Calculated properties

compound & space group & system & method & remark & result \\
\hline
monoclinic RuBiS & P2₁/c & at a temperature of 300 K & r²SCAN & - & κL,a 16 W/mK; LTC along the b-axis 15 W/mK; lattice thermal conductivity κl in the c direction 16 W/mK \\
monoclinic In₃LaCl₆ & P2₁/c & - & r²SCAN+rVV10 & - & average QTAIM charge of La 2.10 e; average QTAIM charge of In 0.80 e; average QTAIM charge of Cl -0.75 e \\
W4O10(PO4) & P212121 & - & r²SCAN+U & - & total spin mag. moment incl. SO coupling 0.85 μB per formula unit \\
monoclinic WRbCsS₄ & P2₁/m & - & r²SCAN+rVV10 & - & formation energy -1.2 eV/atom \\
Ti2Ag3 & P4/nmm & - & PBEsol+SOC & - & magnetization M 0.1 μ_B/atom \\
triclinic W₂CuTbO₈ & P1̄ & - & r²SCAN & 4f levels left out & hull distance 22 meV atom⁻¹; volumetric mass density 8.05 g/cm^3; SOC-corrected formation energy -2.443 eV/atom \\
tetragonal Al₂Ru₂YB & P4/mmm & - & r²SCAN & - & shear modulus μ 100 GPa; E 248 GPa; Poisson's coefficient ν 0.23; volumetric mass density 6.23 g/cm^3; bulk modulus B 152 GPa; universal elastic anisotropy (AU) 0.53 \\
tetragonal AgCo₃Ru₂ & P4/mmm & - & PBEsol & doubtful & magnetization M 0.1 μ_B/atom \\